DFT results

Compound	Space group	Functional	Magnetic moment [μB/formula unit]
barium iron vanadium oxide Ba2FeVO5	Cmmm, no. 65	r2SCAN+U	0.00
As7 Bi8 Mo1 S24	P1, no. 1	HSEsol	0.00